BiGaO3 (Pm, monoclinic) by optB86b-vdW => unit cell volume 65.90 Å³, number of formula units Z 1